Computed values

Within DFT-r2SCAN, tetragonal AuCsO (I4/mmm) is found to have an energy of formation of -0.95 eV/atom.